When C2 Hf2 N3 Nb3 (C2/m) is calculated with PBEsol, the cell volume is 222.6 Å³, the number of formula units Z is 2 and the volume per atom is 11.13 Å³. We ran r²SCAN on O3 Si1 Sr1 (Pna21) and found that its unit-cell volume is 342.2 Å³ and its number of atoms in the cell is 20. We ran PBE+D4 on Al1 Ga2 In3 Sb6 (P31m) and found that its unit cell volume (12 atoms) is 385.2 Å³. When Al3 Ga1 Mg4 S10 (Cm) is calculated with r2SCAN+D3(BJ), the cell volume is 707.1 Å³, the number of formula units Z is 2 and the volume per atom is 19.64 Å³. We ran MACE-MPA-0 (machine-learned potential) on A15 Nb3Al (Pm-3n) and found that its unit cell volume (Z = 2) is 141.1 Å³ and its volume per atom is 17.64 Å³. When ZrMoS4 (Cm) is calculated with r2SCAN+D3(BJ), the volume of the unit cell is 236.8 Å³, the number of formula units Z is 2 and the volume per atom is 19.73 Å³. We ran r²SCAN on MoPt2-type VPt2 and found that its cell volume (6 atoms) is 87.30 Å³. When A15 Ta3Au (Pm-3n) is calculated with AM05, the conventional cell volume (8 atoms) is 138.5 Å³. We ran PET-OMat-S (machine-learned potential) on Hf1 Ru1 S1 Zr5 (P1) and found that its volume of the unit cell (Z = 1) is 168.4 Å³. When Nb5Sn (Cmmm) is calculated with r²SCAN, the volume of the conventional unit cell (Z = 2) is 222.3 Å³. We ran MACE-MPA-0 (machine-learned potential) on O5 W1 Zr1 (I4mm) and found that its volume of the unit cell is 281.2 Å³ and its number of atoms in the cell is 14. When Cl6 Sc1 U1 (C2/m) is calculated with r2SCAN+rVV10, the unit cell volume is 441.1 Å³ and the number of formula units Z is 2. We ran PBEsol on Al5 Ga3 In2 Sb10 (Pm) and found that its conventional cell volume is 602.0 Å³ and its number of formula units Z is 1. When B6 Cr2 Nd1 (Immm) is calculated with PBE, the unit-cell volume (18 atoms) is 170.1 Å³. We ran r2SCANh on C1 N2 Sr1 (C2/m) and found that its unit cell volume (Z = 10) is 656.0 Å³. When Br6 Ga2 Pb1 (R3) is calculated with vdW-DF2, the cell volume V (hexagonal axes) is 987.8 Å³ and the number of atoms in the cell is 27.